Simulation summary

Compound & Space group & Functional & Result \\
\hline
Sc$_2$Mn$_3$Ru & #194 & r2SCAN meta-GGA & nearest-neighbour Mn–Mn distance 2.51 Å; nearest-neighbour Mn–Ru distance 2.62 Å; nearest-neighbour Sc–Ru distance 3.00 Å \\
Y2PdIn3 & Pmm2 & r2SCAN meta-GGA & nearest-neighbour Pd–In distance 2.69 Å; nearest-neighbour In–In distance 2.83 Å; nearest-neighbour Y–Pd distance 3.10 Å; nearest-neighbour Y–In distance 3.14 Å \\